Formula	Space group	Functional	Remark	Bulk over shear modulus	Longitudinal sound speed [km/s]	Transverse sound speed [km/s]	Mean sound speed [km/s]	Debye temperature [K]	Minimum lattice thermal conductivity [W/(m K)]
Cu4(NH3)(CN2)2	P63mc	DFT-r2SCAN	-	2.80	4.14	2.03	2.28	309	0.94
EuNiGe₂	#63	DFT-r2SCAN	metallic, and in good metals electrons carry most of the heat	1.75	4.42	2.52	2.80	314	0.75
PdZr₂S₄	#8	DFT-r2SCAN	-	2.40	4.66	2.41	2.70	290	0.69
Sc₃RuRh₂Si₃	#38	DFT-r2SCAN	metallic, and in good metals electrons carry most of the heat	1.77	6.81	3.86	4.29	512	1.3